Simulation summary

| Compound | Space group | Method | Result |
|---|---|---|---|
| wurtzite CdSe | P63mc | r2SCAN+rVV10 | magnetic moment 0.00 μB per formula unit |
| monoclinic BaBeSiO4 | Cm | r2SCAN | net magnetic moment 0.00 μB per formula unit |
| monoclinic Fe2SiO4F | C2/c | PBE+U | magnetic moment per formula unit 0.00 μB |
| monoclinic VNiPt4 | C2/m | r2SCAN | magnetic moment 1.8 μB/formula unit |